cubic AgMoO3 (space group Pm-3m) by PBEsol => net magnetic moment 0.00 μB/formula unit